Calculated properties

O2Si in I4_1/amd, tetragonal | r2SCAN-L | unit cell volume: 103.2 Å³ | number of atoms in the cell: 12
CdCu3O12Ti4 in Im-3, cubic | r2SCAN0 | cell volume (Z = 2): 395.2 Å³
O4SiZr in P-4m2, tetragonal | MACE-MPA-0+D3(BJ) (machine-learned potential) | volume of the conventional unit cell: 62.08 Å³ | number of formula units Z: 1
Pt3Rb2S4 in Fmmm, orthorhombic | GGA-PBE | unit cell volume (Z = 4): 957.2 Å³ | volume per atom: 26.59 Å³
SrAuZnAs2 in I-4m2 | PET-MAD-S 1.6 (machine-learned potential) | unit cell volume: 216.3 Å³ | number of formula units Z: 2 | volume per atom: 21.63 Å³
Sc2Se3 in P21/m | SCAN+rVV10 | unit cell volume: 243.5 Å³ | number of formula units Z: 2
HfSSe5Sn2 in P3m1, trigonal | r2SCAN+rVV10 | conventional cell volume: 229.9 Å³ | number of atoms in the cell: 9
GeRh3Y2 in R-3m, rhombohedral | r²SCAN | cell volume (hexagonal axes): 317.9 Å³ | number of atoms in the cell: 18 | volume per atom: 17.66 Å³
LaPdSn in P-62m, hexagonal | GGA-PBE | unit-cell volume: 219.1 Å³ | number of formula units Z: 3
Y4Mg3In14Sn3N24 in Cm | r²SCAN | unit cell volume: 1450 Å³ | number of formula units Z: 2
Co2Li5MnO8 in C2/m, monoclinic | r2SCAN+U | conventional cell volume: 515.8 Å³ | number of formula units Z: 4 | volume per atom: 8.060 Å³
CoNbRu3Ti3 in P4mm, tetragonal | GGA-PBEsol | volume of the conventional unit cell: 112.8 Å³ | number of formula units Z: 1 | volume per atom: 14.10 Å³
As2BIn4PSb2 in Cm, monoclinic | HSE12s+SOC | cell volume: 531.2 Å³ | number of atoms in the cell: 20 | volume per atom: 26.56 Å³
Al2CNSc4 in P-3m1, trigonal | mBEEF | cell volume V (Z = 1): 136.3 Å³ | volume per atom: 17.03 Å³
Br8Li3Pa in R-3m, rhombohedral | r2SCAN+rVV10 | unit cell volume (hexagonal axes, Z = 3): 1010 Å³
N2SnTi in R-3m, rhombohedral | GGA-PBEsol | cell volume (hexagonal axes): 144.6 Å³ | number of formula units Z: 3